DFT results

Compound	Symmetry	Functional	Remark	Net magnetic moment [μB/formula unit]
BaGd2Si3O10	P21/m	r2SCAN	-	0.00
PrSbTe	P4/nmm	PBEsol	4f moments left out	0.00